Calculated properties

According to DFT-HSE06, Fe-1212 (Sr2YCu2FeO7) (space group Ima2) has a max. abs. magnetic moment per Fe atom (within atomic spheres) of 3.74 μB, a max. abs. magnetic moment per Cu atom (within atomic spheres) of 0.68 μB and a max. abs. magnetic moment per O atom (within atomic spheres) of 0.18 μB.